Simulation summary

r²SCAN+rVV10 predicts that BaAgNbS4 (space group P21/m) has a centre of gravity of the occupied S 3p states with respect to the top of the valence band of -2.24 eV.
r²SCAN+rVV10 gives Rb2Pb2S3 (space group C2/c) a centre of gravity of the occupied S 3p states with respect to the top of the valence band of -1.56 eV.
r²SCAN predicts that SrCuSbS3 (space group P21/m) has a centre of gravity of the occupied S 3p states with respect to the top of the valence band of -3.42 eV.
r²SCAN predicts that AlMo4Te4Se4 (space group F-43m) has a centre of gravity of the occupied Te 5p states with respect to the top of the valence band of -2.82 eV, a number of electrons in occupied 4p states per Se atom of 4.2 and a centre of gravity of the occupied Se 4p states with respect to the top of the valence band of -3.45 eV.
r²SCAN+rVV10 gives AcAgSeS (space group R-3m) a centre of gravity of the occupied Se 4p states with respect to the top of the valence band of -2.15 eV, a number of electrons in occupied 3p states per S atom of 4.6 and a centre of gravity of the occupied S 3p states with respect to the top of the valence band of -1.76 eV.
r²SCAN+rVV10 gives Rb3BAs2 (space group C2/c) a centre of gravity of the occupied As 4p states with respect to the top of the valence band of -1.44 eV.
r²SCAN predicts that SrYAuSe2S (space group Cmcm) has a centre of gravity of the occupied S 3p states with respect to the top of the valence band of -3.29 eV.
r²SCAN+rVV10 predicts that AgInZrTe3 (space group P21/m) has a centre of gravity of the occupied Zr 4d states with respect to the top of the valence band of -3.13 eV, a number of electrons in occupied 5s states per Te atom of 1.8, a centre of gravity of the occupied Te 5s states with respect to the top of the valence band of -11.70 eV, a number of electrons in occupied 5p states per Te atom of 4.4 and a centre of gravity of the occupied Te 5p states with respect to the top of the valence band of -3.18 eV.
r²SCAN+rVV10 predicts that Ga7Te10 (space group R32) has a centre of gravity of the occupied Te 5p states with respect to the top of the valence band of -2.63 eV.